Computed values

crystal	symmetry	theory	result
zinc gallate spinel	-	WC	volume of the unit cell (56 atoms) 583.0 Å³
CaMg₅O₆	C2/m	DFT-r2SCAN	unit cell volume (24 atoms) 240.5 Å³
ordered Ga₀.₅Al₀.₅Sb	Pmm2	DFT-PBEsol	unit cell volume 347.4 Å³; number of atoms in the cell 12
monoclinic Cr₅Te₈	C2/m	DFT-r2SCAN	conventional cell volume 673.1 Å³; number of atoms in the cell 26; volume per atom 25.89 Å³
TiCoRhSn	F-43m	DFT-r2SCAN	cell volume V 240.2 Å³; number of formula units Z 4
CeNi2P2	I4/mmm	DFT-r2SCAN	unit cell volume (Z = 2) 144.3 Å³
K5PtAuO2	P4/mmm	AM05	cell volume V (9 atoms) 250.5 Å³; volume per atom 27.83 Å³
IrGe	P2₁3	PET-OMAD-S (machine-learned potential)	cell volume (Z = 4) 114.7 Å³
Mg₂Sc₆O	Fm-3m	DFT-PBEsol	volume of the unit cell (36 atoms) 730.9 Å³
CdMnSSe	R3m	PET-OMat-S (machine-learned potential)	unit cell volume (hexagonal axes, 12 atoms) 247.0 Å³
Sc2AlN3	Pmn21	DFT-r2SCAN	volume of the unit cell 403.2 Å³; number of atoms in the cell 36
Ba₄PbP	P4/mmm	HSEsol	cell volume V (Z = 1) 252.2 Å³; volume per atom 42.03 Å³
TaCu	Pm-3m	DFT-r2SCAN	volume of the conventional unit cell 29.77 Å³; number of formula units Z 1
In₂Ga₄AsP₅	Cm	DFT (LDA)	cell volume V (24 atoms) 528.0 Å³
Y₃FeInS₇	P6₃	PET-OMat-S (machine-learned potential)	cell volume V 503.0 Å³; number of formula units Z 2
beryllium carbide	Fm-3m	PET-OMAD-S (machine-learned potential)	unit cell volume (12 atoms) 80.33 Å³
Ba₆Rh₂Cu	C2/m	r²SCAN+rVV10	unit cell volume 767.0 Å³; number of atoms in the cell 18
Nb₈V₂Mo	C2/m	DFT-PBEsol	unit cell volume (22 atoms) 363.0 Å³
Ba₂CaLaTe₄	P2/m	r²SCAN+SOC	unit cell volume (Z = 1) 304.7 Å³
hafnium monosulfide	I4₁md	r²SCAN+rVV10	unit cell volume 135.7 Å³; number of formula units Z 4; volume per atom 16.96 Å³
CaFeCrO₄	Pnma	r²SCAN+U	unit-cell volume (28 atoms) 292.9 Å³
Sr3YFeN4	P21/c	DFT-r2SCAN	unit cell volume 1233 Å³; number of formula units Z 8
CsCu2NbTe4	Pma2	r²SCAN+rVV10	cell volume 566.4 Å³; number of atoms in the cell 16
Ba₂Cu₂In	Cmmm	DFT-r2SCAN	cell volume 297.7 Å³; number of formula units Z 2
Pd₉GaSn₂	I4mm	MS2	unit cell volume (Z = 2) 368.9 Å³; volume per atom 15.37 Å³
SnSi₂	Cm	PET-MAD-S 1.6 (machine-learned potential)	unit cell volume 589.9 Å³; number of formula units Z 8; volume per atom 24.58 Å³
Gd₇ScNb₈O₃₂	C2	DFT-r2SCAN	volume of the conventional unit cell (Z = 2) 1198 Å³
NiPtO₃	R-3	DFT-r2SCAN	unit-cell volume (hexagonal axes) 315.9 Å³; number of atoms in the cell 30; volume per atom 10.53 Å³
Sn₂BiScSe₅	Cmc2₁	DFT-PBEsol	unit-cell volume 983.5 Å³; number of atoms in the cell 36
3R-calcium digermanide	-	DFT-r2SCAN	cell volume (hexagonal axes, 9 atoms) 215.0 Å³
InGa2PBi2	I-4m2	DFT (LDA)	volume of the unit cell 340.5 Å³; number of atoms in the cell 12; volume per atom 28.38 Å³
ScAlIn2O6	R3	MACE-MPA-0+D3(BJ) (machine-learned potential)	unit cell volume (hexagonal axes, 30 atoms) 341.4 Å³